{"formula": "Ba5SrMg4", "sg": "P4/mmm", "xc": "r2SCAN", "shear modulus [GPa]": 10.0, "Young's modulus [GPa]": 24.2, "Poisson ratio": 0.22, "density [g/cm³]": 3.15, "hydrostatic bulk modulus [GPa]": 14.2, "universal anisotropy index": 0.85}